compound  space group  method  result
Lu2Ni2In  P4/mbm, #127  r2SCAN meta-GGA  B_0 98 GPa
NaAg2YBr6  R3, #146  HSE06 hybrid DFT  calculated energy band gap 3.63 eV